Simulation summary

Mg4Sc5In3S16 in P1 / r²SCAN+rVV10 / volume 21.6 Å³ per atom
Zn2SnO4 (zinc orthostannate) in Cmmm, zinc-on-tin antisite defect (Zn(Sn)), at the allowed chemical potentials that minimize its formation energy / r²SCAN with HSE06 band edges / formation energy with Fermi level at valence band top (charge -1) 3.76 eV / formation energy with Fermi level at valence band top (charge -2) 5.33 eV
Mg3CdPo4 in P-43m / r²SCAN+rVV10 / field gradient Vzz (Mg) -0.092 ×10²¹ V/m² / field gradient's asymmetry (Mg) 0.00 / quadrupole coupling size (Mg) 0.443 MHz / highest NQR line (Mg) 0.133 MHz / field gradient Vzz (Cd) 0.00 ×10²¹ V/m² / field gradient Vzz (Po) 21.7 ×10²¹ V/m²
CsK2AsF6 in P2_1/c / r²SCAN / hole mass (along b) 4.6 m_e / hole mass (at 5° from a) 7.5 m_e / hole mass (at 5° from the normal to the ab plane) 30 m_e
YTiSbO6 in P312 / r²SCAN / electron mass (in the ab plane) 0.91 m_e / electron mass (along c) 3.7 m_e
Ca3Sc2Bi4 in C2/m / r²SCAN+rVV10 / sunlight absorbed by an opaque piece 57 % / daylight through a 10 nm film 31 % / width of hyperbolic range 0.00 eV / mean interband ε2 from 800 to 2500 nm 8.9
Eu3BeO5 in Pnma / r²SCAN / mean interband ε2 from 800 to 2500 nm 1.6
Sr2MgWN4 in Pmmn / r²SCAN / largest Pockels coefficient 0.00 pm/V / largest n3r 0.00 pm/V / largest n3r over the permittivity along the field 0.00 pm/V